Calculated properties

r²SCAN gives Co9Si4B2 in I-42m a magnetic moment per formula unit of 6.37 μB.